We ran PBE+D3(BJ) on In4Se3S in P3m1 and found that its volume of the unit cell (8 atoms) is 229.7 Å³.
We ran DFT (PBEsol) on ZnGa2Po4 in Ama2 and found that its volume of the unit cell (28 atoms) is 905.8 Å³.
When Mo2 Sb1 Sn3 in Fmm2 is calculated with HSEsol, the volume of the unit cell (24 atoms) is 477.5 Å³.
We ran r2SCAN meta-GGA on B6 W1 in P-1 and found that its volume of the unit cell (Z = 10) is 587.3 Å³.
We ran r2SCAN+rVV10 on Br1 Fe1 N70 W4 in P1 and found that its volume of the unit cell is 1101 Å³ and its number of atoms in the cell is 76.
When beta-Ge3N4 in P6_3/m is calculated with DFT (PBEsol), the volume of the unit cell is 173.4 Å³ and the number of atoms in the cell is 14.
We ran r2SCAN meta-GGA on Cd4 Hg1 S2 Se3 in Cm and found that its volume of the unit cell is 552.4 Å³ and its number of formula units Z is 2.
When Co1 Mn2 Si3 in Cmmm is calculated with PET-OMat-S (machine-learned potential) (remark: not the ground state), the volume of the unit cell is 158.7 Å³ and the number of formula units Z is 2.
When CaLa3Co4Al8 in Cmcm is calculated with r2SCAN meta-GGA, the volume of the unit cell (Z = 4) is 1210 Å³.
When TiCoP in Pnma is calculated with PET-OMAD-S (machine-learned potential), the volume of the unit cell (12 atoms) is 141.9 Å³.
When cubic Laves phase LuAl2 in Fd-3m is calculated with HSE06+D3, the volume of the unit cell is 442.6 Å³ and the number of formula units Z is 8.
We ran N12 on Al1 Ta3 in P4/mmm and found that its volume of the unit cell (4 atoms) is 67.97 Å³ and its volume per atom is 16.99 Å³.
When Nb2 O6 Pb1 Sr1 in Fm-3m is calculated with DFT (PBEsol), the volume of the unit cell is 523.1 Å³ and the number of formula units Z is 4.
We ran DFT (PBEsol) on C3 Li2 Sn2 in R3m and found that its volume of the unit cell (hexagonal axes, 21 atoms) is 291.2 Å³ and its volume per atom is 13.87 Å³.
We ran HSE06 hybrid DFT on Al4 Cu1 Pd1 Y2 in Amm2 and found that its volume of the unit cell (16 atoms) is 296.5 Å³.
When Al1 Ga1 In1 P3 in C222 is calculated with DFT (PBEsol), the volume of the unit cell is 525.1 Å³, the number of atoms in the cell is 24 and the volume per atom is 21.88 Å³.
We ran PET-OMat-S (machine-learned potential) on Al1 Co1 Cu1 in I4mm and found that its volume of the unit cell is 71.65 Å³ and its number of atoms in the cell is 6.
We ran vdW-DF3-opt1 on Ag1 Ga1 S2 in R3m and found that its volume of the unit cell (hexagonal axes, Z = 3) is 226.1 Å³.
When Ba12 F7 H5 I12 in P222 is calculated with HSE06 hybrid DFT, the volume of the unit cell (36 atoms) is 1060 Å³.
We ran mBEEF on C2 Ge1 Hf4 Zn1 in P-6m2 and found that its volume of the unit cell (8 atoms) is 126.3 Å³.
We ran PET-OMat-S (machine-learned potential) on hexagonal antiperovskite NaBa3N and found that its volume of the unit cell is 436.3 Å³ and its number of atoms in the cell is 10.
We ran DFT (PBEsol) on Ge1 O6 Si1 Sn1 in P2 and found that its volume of the unit cell is 155.5 Å³, its number of atoms in the cell is 9 and its volume per atom is 17.27 Å³.
When Lu3 S4 Zr1 in Pm-3m is calculated with r2SCAN meta-GGA, the volume of the unit cell (8 atoms) is 151.5 Å³.
When Fe4 Ge1 in P-1 is calculated with r2SCAN meta-GGA, the volume of the unit cell is 121.2 Å³ and the number of atoms in the cell is 10.
We ran r2SCAN+rVV10 on Au1 Se6 Ta2 in C2/m and found that its volume of the unit cell (18 atoms) is 409.9 Å³.
When Ag3Au2 in I4/mmm is calculated with r2SCAN+rVV10, the volume of the unit cell (10 atoms) is 170.1 Å³.
When As1 Cs2 P1 Zn2 in P-6m2 is calculated with r2SCAN meta-GGA, the volume of the unit cell is 177.3 Å³ and the number of formula units Z is 1.
We ran r2SCAN+U on Na2V3O8 in P4bm and found that its volume of the unit cell (26 atoms) is 379.9 Å³.
When Ag1 Au1 Ti1 in I4mm is calculated with HSE06 hybrid DFT, the volume of the unit cell (Z = 2) is 102.2 Å³ and the volume per atom is 17.04 Å³.
We ran MACE-MPA-0 (machine-learned potential) on Ag2 Ni1 Zn1 in P4/mmm and found that its volume of the unit cell is 60.72 Å³ and its number of atoms in the cell is 4.
When As4 Ba1 Mg2 Sr3 in Cm is calculated with vdW-DF, the volume of the unit cell is 632.8 Å³ and the number of formula units Z is 2.
When HfGeSi4N8 in P1 is calculated with PET-MAD-S 1.6 (machine-learned potential), the volume of the unit cell (14 atoms) is 149.8 Å³.